FeSnOS (space group P4/nmm) was studied in r2SCAN meta-GGA, where its energy above hull equals 189 meV/atom, its cohesive energy equals 4.22 eV/atom, its states at Fermi level equals 0.24 per eV per atom, its unenhanced Sommerfeld coefficient equals 2.20 mJ/(mol K²), its density equals 5.29 g/cm³ and its formation energy with spin-orbit coupling equals -0.781 eV/atom.
Within r2SCAN meta-GGA, intermetallic La3NiPt (space group C2/m) is found to have an energy above hull of 57 meV/atom, a cohesive energy of 5.02 eV/atom, a states at Fermi level of 0.91 per eV per atom, an unenhanced Sommerfeld coefficient of 10.70 mJ/(mol K²), a density of 8.09 g/cm³ and a formation energy with spin-orbit coupling of -0.588 eV/atom.
the cesium rubidium telluride CsRb2Te2 (space group Cmcm) was studied in r2SCAN+rVV10, where its energy above hull equals 75 meV/atom, its cohesive energy equals 2.59 eV/atom, its states at Fermi level equals 0.07 per eV per atom, its unenhanced Sommerfeld coefficient equals 0.85 mJ/(mol K²), its density equals 3.85 g/cm³ and its formation energy with spin-orbit coupling equals -1.092 eV/atom.
the scandium tantalum boride ScTaB3 (space group Cmcm) was studied in r2SCAN meta-GGA, where its energy above hull equals 16 meV/atom, its cohesive energy equals 7.00 eV/atom, its states at Fermi level equals 0.27 per eV per atom, its unenhanced Sommerfeld coefficient equals 3.15 mJ/(mol K²), its density equals 8.24 g/cm³ and its formation energy with spin-orbit coupling equals -0.886 eV/atom.